DFT results

| Crystal | Space group | Functional | Calculated lowest direct bandgap [eV] |
|---|---|---|---|
| NaCoP2S6 | P312 | r²SCAN+rVV10 | 1.11 |